Simulation summary

[r²SCAN] Hf4SiN3 in P63/mmc, (10-12) surface: specific surface energy = 2.07 J/m^2
[r2SCAN+rVV10] (010) orthorhombic MgZnSe2 surface in Pmc21, outermost layer ZnSe, subsurface MgSe: specific surface energy = 0.49 J/m^2
[SG4] (010) orthorhombic Rh2B surface in Pnma, t_film = 5.7 Å (remark: doubtful: it includes the strain energy of another functional's geometry): specific surface energy = 2.36 J/m^2
[LDA] (112) tetragonal Ti2Si surface in I4/mcm: specific surface energy = 2.53 J/m^2
[r²SCAN] (107) tetragonal Ti2MoFe6 surface in I41/amd: specific surface energy = 2.65 J/m^2
[r²SCAN] (110) chalcopyrite ZnGeAs2 surface, outermost layer ZnGeAs2, subsurface ZnGeAs2: specific surface energy = 0.71 J/m^2
[r²SCAN] (010) monoclinic Sr3Al2O6 surface in P21/c: specific surface energy = 0.99 J/m^2
[r2SCAN+rVV10] (103) tetragonal Zr2Si surface in I4/mcm: specific surface energy = 2.47 J/m^2
[r²SCAN] (111) orthorhombic Tb2MgNi2Cd2 surface in Cmmm, non-spin-polarized: specific surface energy = 1.00 J/m^2
[PBEsol] (011) orthorhombic Ni3B surface in Pnma, non-spin-polarized: specific surface energy = 2.63 J/m^2
[r²SCAN] TiCuGeAs in P4/nmm, (112) surface: specific surface energy = 1.07 J/m^2
[r²SCAN] BaCu4P2 in R-3m, (10-11) surface, 3.4 Å film: specific surface energy = 1.11 J/m^2
[PBEsol] (001) orthorhombic AlSn4 surface in Ccce, t_film = 9.9 Å: specific surface energy = 0.53 J/m^2
[r²SCAN] (101) orthorhombic SrCuGe surface in Pnma: specific surface energy = 0.56 J/m^2
[r²SCAN] (110) cubic Sc3SnB surface in Pm-3m: specific surface energy = 1.64 J/m^2
[PBEsol] CeCu4Al in Cmmm, (110) surface: specific surface energy = 1.50 J/m^2
[r²SCAN] (11-20) rhombohedral In3CrF6 surface in R-3: specific surface energy = 0.22 J/m^2
[r²SCAN] (230) monoclinic BeAl2SiN4 surface in Pc (remark: may be polar): specific surface energy = 2.34 J/m^2
[r2SCAN+rVV10] Ga2SiTe in I-42d, (211) surface: specific surface energy = 0.84 J/m^2
[r²SCAN] (102) tetragonal MnFeN2 surface in I-42d: specific surface energy = 1.57 J/m^2
[r²SCAN] (010) monoclinic MgCdSeTe surface in Cc, t_film = 13.2 Å: specific surface energy = 0.36 J/m^2
[HSE06] (110) chalcopyrite CuBSe2 surface in I-42d, t_film = 7.4 Å: specific surface energy = 0.25 J/m^2
[r²SCAN] (321) CuAl2-type Zr2Ni surface, non-spin-polarized: specific surface energy = 1.99 J/m^2
[PBEsol] (001) tetragonal CsO4Br surface in I41/amd, t_film = 14.8 Å: specific surface energy = 0.08 J/m^2
[WC] (11-20) rhombohedral Au3AgZn4 surface in R-3m, t_film = 11.0 Å (remark: doubtful: it includes the strain energy of another functional's geometry): specific surface energy = 1.34 J/m^2
[PET-MAD-S 1.6 (machine-learned potential)] Ra2GeO4 in I4/mmm, (001) surface, 6.7 Å film: specific surface energy = 0.26 J/m^2
[r²SCAN] (010) double perovskite Ca2InNbO6 surface, outermost layer O, subsurface O and Ca: specific surface energy = 1.33 J/m^2
[r²SCAN] (20-25) rhombohedral Mg2Rh3Si surface in R-3m: specific surface energy = 1.70 J/m^2
[r²SCAN] (100) orthorhombic KHg2AlTe4 surface in C2221: specific surface energy = 0.24 J/m^2
[r²SCAN] (101) orthorhombic Ba10Au5Al surface in Fmm2: specific surface energy = 0.34 J/m^2
[r2SCAN+rVV10] (01-11) EuGe2-type CaSi2 surface in P-3m1: specific surface energy = 0.82 J/m^2
[r²SCAN] (01-13) trigonal AlGeP surface in P3m1 (remark: may be polar): specific surface energy = 1.13 J/m^2